formula, symmetry, functional, volume of the conventional unit cell [Å³], number of atoms in the cell
Cl3F2Sb, "I-4, #82", r²SCAN+D4, 1174, 48